PBEsol gives Au5Ag6Ga (space group Immm) (remark: without LO-TO splitting) a highest zone-center phonon frequency of 163 cm-1.
r2SCAN, Reuss's bound at 300 K gives BaEuF4 (space group I41/amd) a Reuss bulk modulus at 300 K by r2SCAN of 63.1 GPa.
BLYP gives a neutral cadmium self-interstitial in Cd4OF6 (space group #137) (44-atom cell, μi = μi(pure element)) (remark: doubtful: it includes the strain energy of another functional's geometry) a formation energy of 2.89 eV.
r²SCAN predicts that beta-Zn2P2O7 (space group C2/m) (remark: has imaginary modes; without LO-TO splitting) has a highest zone-center phonon frequency of 1121 cm-1.
r2SCAN+SOC gives hole transport in Rb2Sr(SeO4)2 (space group #166) (remark: The holes are so heavy that they may hop rather than move in bands, which the calculation assumes) a Seebeck coefficient at 300 K (doping 1e+18 per cm³) of 785 μV/K, a Seebeck coefficient at 300 K (doping 1e+19 per cm³) of 587 μV/K, a Seebeck coefficient at 300 K (doping 1e+20 per cm³) of 390 μV/K and a Seebeck coefficient at 300 K (doping 1e+21 per cm³) of 206 μV/K.
HSE06+SOC predicts that hole transport in Ba5SrTe6 (space group #12) has a Seebeck coefficient at 300 K (doping 1e+18 per cm³) of 470 μV/K, a Seebeck coefficient at 300 K (doping 1e+19 per cm³) of 275 μV/K, a Seebeck coefficient at 300 K (doping 1e+20 per cm³) of 108 μV/K and a Seebeck coefficient at 300 K (doping 1e+21 per cm³) of 38 μV/K.
r²SCAN gives SrAg4Ge2 (space group #65) an absorption of a small sphere in water (400 to 700 nm) of 23 μm²/μm³ and an absorption of a small sphere in water (700 to 1350 nm) of 7.7 μm²/μm³.
r2SCAN+U gives Cu3Ti2Ta2O12 (space group C2/m) a net magnetic moment of 0.00 μB/atom.
MACE-MPA-0 (machine-learned potential) predicts that WCo2Ni (space group #123) (at the lattice parameters of TiCo2Ni) has a lowest optical phonon at the zone centre (negative if imaginary) of 128.3 cm⁻¹.
HSE06 gives a silicon atom occupying a gallium lattice site neighboring a silicon atom occupying a gallium lattice site in zinc-blende gallium monoarsenide a net spin moment (charge +2) of 0 μB.
r²SCAN predicts that Mg2AsPO7 (space group #8) has an energy above hull of 7 meV/atom, a cohesive energy of 5.09 eV/atom and a density of 3.59 g/cm³.
r²SCAN gives YSbO3 (space group R3m) a distance to the next valence band of 0.35 eV.
PBEsol predicts that a neutral zinc-site vacancy (site 5 of 5) in CdZn5Te6 (space group #156) (36-atom cell, μi = μi(pure element)) (remark: doubtful) has a formation energy of 2.17 eV.
r²SCAN predicts that ScMg2 (space group Cmcm) has a field gradient Vzz (Sc) of -0.80 ×10²¹ V/m², a field gradient's asymmetry (Sc) of 0.49, a quadrupole coupling size (Sc) of 4.24 MHz and a highest NQR line (Sc) of 0.885 MHz.
HSE06 gives La2NiTiS5 (space group #36) a sizes of the largest moments within atomic spheres (Ni) of 0.92 μB and a sizes of the largest moments within atomic spheres (Ti) of 0.76 μB.
r2SCAN+rVV10 with HSE06 band edges predicts that RuAl(110) on Hf-ended SrHfO3(010) (orthorhombic perovskite structure) has an electron barrier of 2.39 eV.
r2SCAN+SOC predicts that electrons in Pt2CuAl (space group P4/mmm) (remark: The undoped crystal's own electrons and holes change the coefficient by 10 μV/K or more up to 10²¹ per cm³ at 300 K, up to 10²¹ at 600 K and up to 10²¹ at 900 K, and the second set's often at heavier doping and lower temperature too. Those values, of which some even have their sign reversed, hang on the overlap, and on giving electrons and holes the same relaxation time) has a Seebeck coefficient at 300 K (doping 1e+18 per cm³) of 6 μV/K, a Seebeck coefficient at 300 K (doping 1e+19 per cm³) of 6 μV/K, a Seebeck coefficient at 300 K (doping 1e+20 per cm³) of 6 μV/K and a Seebeck coefficient at 300 K (doping 1e+21 per cm³) of 5 μV/K.
HSE06 gives a beryllium atom occupying an aluminum lattice site neighboring a beryllium atom occupying an aluminum lattice site in wurtzite aluminium nitride (space group #186) a binding energy (positive if they attract) (Fermi level at mid-gap) of -0.60 eV, a binding energy (positive if they attract) (Fermi level at the conduction band's bottom) of -0.60 eV and a binding energy (positive if they attract) (between neutral defects) of 0.15 eV.
r²SCAN predicts that RuRh2In4 (space group #139) has an elastic constant (C11) of 221 GPa, an elastic constant (C12) of 99.8 GPa, an elastic constant (C13) of 119 GPa, an elastic constant (C33) of 189 GPa, an elastic constant (C44) of 83.0 GPa and an elastic constant (C66) of 74.4 GPa.
r2SCAN+rVV10 gives KHg2O2I (space group #180) a quadrupole coupling size (O) of 8.04 MHz, a highest NQR line (O) of 2.15 MHz, a field gradient Vzz (I) of 4.97 ×10²¹ V/m², a field gradient's asymmetry (I) of 0.17, a quadrupole coupling size (I) of 82.7 MHz and a highest NQR line (I) of 24.7 MHz.
r2SCAN+SOC predicts that n-type conduction in natisite-type lithium titanosilicate has a Seebeck coefficient at 900 K (doping 1e+18 per cm³) of -816 μV/K, a Seebeck coefficient at 900 K (doping 1e+19 per cm³) of -618 μV/K, a Seebeck coefficient at 900 K (doping 1e+20 per cm³) of -420 μV/K and a Seebeck coefficient at 900 K (doping 1e+21 per cm³) of -222 μV/K.
r2SCAN+U+rVV10 predicts that Mn5SnBr12 (space group #12) has a Curie temperature of 14 K, a mean field temperature of 21 K, a Curie Weiss temperature of 14 K and a magnon bandwidth of 3.4 meV.
PBEsol gives Sr4Po3S (space group #221) a lowest optical phonon at the zone centre (negative if imaginary) of -47.22 cm⁻¹, a mean electronic relative permittivity of 6.622, a long-wavelength refractive index (mean over directions) of 2.573 and a birefringence (extraordinary less ordinary index) of 0.000.
r²SCAN predicts that CaAlB14 (space group #74) has an interband ε2 (3 eV) of 2.6 and an interband ε2 (5 eV) of 9.6.
r²SCAN gives V4CrMn3 (space group #123) a nearest neighbours (V–Cr) of 2.55 Å and a nearest neighbours (V–Mn) of 2.55 Å.
r²SCAN gives Sr2CuPdO4 (space group #123) a volume of 13.6 Å³/atom.
Boltzmann equation in PET-MAD, on a structure that the potential relaxed and DFT didn't predicts that Ag2CdSnTe4 (space group I-42m) (temperature: 300) has a share of the lattice thermal conductivity that is tunnelling between modes at 300 K by the Boltzmann equation in a learned potential of 7.67 %, a share of the heat-carrying phonons' scattering that is by four-phonon collisions at 300 K by the Boltzmann equation in a learned potential of 32.5 %, a free path beyond which half of the heat is carried at 300 K by the Boltzmann equation in a learned potential of 53.1 nm, a lattice thermal conductivity along a at 300 K by the Boltzmann equation in a learned potential of 1.21 W/(m K), a lattice thermal conductivity along b at 300 K by the Boltzmann equation in a learned potential of 1.21 W/(m K) and a lattice thermal conductivity along c at 300 K by the Boltzmann equation in a learned potential of 1.08 W/(m K).
HSE06 predicts that SrPbN2 (space group #122) has a lowest optical phonon at the zone centre (negative if imaginary) of 98.71 cm⁻¹.
r²SCAN gives Sr3Pd2Ag2Ge4 (space group Immm) a states at the Fermi level of 0.48 per eV per atom.
r2SCAN+rVV10 predicts that Cs2Hg3Ge2S8 (space group #2) has a mean phonon frequency (Cs) of 51 cm-1, a mean phonon frequency (Hg) of 65 cm-1, a mean phonon frequency (Ge) of 208 cm-1 and a mean phonon frequency (S) of 233 cm-1.
r²SCAN predicts that DyCu4Au (space group F-43m) has a wavelength (dip in reflectance) of 640 nm and a reflectance (dip in reflectance) of 39 %.
r2SCAN+SOC predicts that n-type conduction in antiperovskite Sc3AlC (space group #221) (remark: The undoped crystal's own electrons and holes change the coefficient by 10 μV/K or more up to 10²⁰ per cm³ at 300 K, up to 10²¹ at 600 K and up to 10²¹ at 900 K, and the second set's often at heavier doping and lower temperature too. Those values hang on the overlap, and on giving electrons and holes the same relaxation time. r2SCAN can close a real gap. HSE06 gives these bands no gap) has a Seebeck coefficient at 600 K (doping 1e+18 per cm³) of -31 μV/K, a Seebeck coefficient at 600 K (doping 1e+19 per cm³) of -33 μV/K, a Seebeck coefficient at 600 K (doping 1e+20 per cm³) of -43 μV/K and a Seebeck coefficient at 600 K (doping 1e+21 per cm³) of -64 μV/K.